First-principles data

r2SCAN+rVV10 gives imiterite Ag₂HgS₂ a magnetic moment per atom of 0.00 Bohr magnetons per atom.